Simulation summary

Q: What does PET-OMAD-S (machine-learned potential) give for hafnium titanate (P-4m2)?
A: The unit cell volume (6 atoms) is 61.69 Å³ and the volume per atom is 10.28 Å³.

Q: What does r2SCAN give for CsNa3Li12Ge4O16 (I4/m)?
A: The unit cell volume (72 atoms) is 803.5 Å³ and the volume per atom is 11.16 Å³.

Task: estimate the PET-OMAD-S (machine-learned potential) result for Zr3Hf (Pm-3m).
Answer: unit cell volume (4 atoms) 88.08 Å³

Q: What does r2SCAN+rVV10 give for SrZnSbAs (I4/mmm)?
A: The unit cell volume (Z = 4) is 397.6 Å³.

Q: What does r2SCAN give for V2NH (R-3m)?
A: The unit cell volume (hexagonal axes, Z = 3) is 96.00 Å³ and the volume per atom is 8.000 Å³.

Q: What does PET-OMAD-S (machine-learned potential) give for B2 nickel monoaluminide (Pm-3m)?
A: The unit cell volume (Z = 1) is 23.47 Å³ and the volume per atom is 11.73 Å³.

Task: estimate the HSE06 result for ZrRu5Si4 (P4/mmm).
Answer: unit cell volume (Z = 1) 131.4 Å³

Q: What does OFR2 give for Zr3Ir2RhIn3 (P-62m)?
A: The unit cell volume is 166.5 Å³ and the number of atoms in the cell is 9.

Task: estimate the mBEEF result for PdNi3Ge2 (P4mm).
Answer: unit cell volume 75.60 Å³ and number of formula units Z 1

Task: estimate the PBE result for Ba2H3NSe6 (P-62m).
Answer: unit cell volume 300.9 Å³ and number of atoms in the cell 12

Task: estimate the PET-OMat-S (machine-learned potential) result for Ni4InAuZn2 (Cmmm).
Answer: unit cell volume 216.0 Å³, number of formula units Z 2 and volume per atom 13.50 Å³

Task: estimate the r2SCAN result for Hf2TeO7 (P21/c).
Answer: unit cell volume 490.8 Å³, number of atoms in the cell 40 and volume per atom 12.27 Å³

Q: What does r2SCAN give for arsenic telluride (I213)?
A: The unit cell volume (20 atoms) is 1144 Å³ and the volume per atom is 57.21 Å³.

Task: estimate the PBEsol result for AlGaSbAs (Cmmm).
Answer: unit cell volume 435.8 Å³ and number of formula units Z 4

Q: What does PBE give for rock-salt GeSe (Fm-3m)?
A: The unit cell volume is 183.2 Å³, the number of atoms in the cell is 8 and the volume per atom is 22.89 Å³.

Task: estimate the r2SCAN result for lithium metaborate (Cmc21).
Answer: unit cell volume 152.6 Å³, number of formula units Z 4 and volume per atom 9.540 Å³

Task: estimate the SevenNet-0 (machine-learned potential) result for BaSnAs (P21/m).
Answer: unit cell volume (Z = 2) 194.6 Å³ and volume per atom 32.43 Å³

Q: What does PBE give for YGa3N4 (Cmmm)?
A: The unit cell volume is 177.8 Å³ and the number of atoms in the cell is 16.

Q: What does PET-MAD-S 1.6 (machine-learned potential) give for BaLa2ZnS5 (I4/mcm)?
A: The unit cell volume is 874.4 Å³ and the number of atoms in the cell is 36.

Q: What does r2SCANh give for Al2GeO5 (Cmcm)?
A: The unit cell volume is 312.3 Å³, the number of atoms in the cell is 32 and the volume per atom is 9.760 Å³.

Q: What does PBEsol give for Ni4Bi3AsP4 (P1)?
A: The unit cell volume is 202.6 Å³, the number of atoms in the cell is 12 and the volume per atom is 16.88 Å³.

Task: estimate the LDA result for B2 MgY (Pm-3m).
Answer: unit cell volume (Z = 1) 50.88 Å³

Q: What does PET-MAD-S 1.6 (machine-learned potential) give for niningerite (magnesium sulfide)?
A: The unit cell volume is 141.2 Å³ and the number of atoms in the cell is 8.

Task: estimate the PET-OMat-S (machine-learned potential) result for Ta3MoCo2 (Fmm2).
Answer: unit cell volume 364.3 Å³ and number of formula units Z 4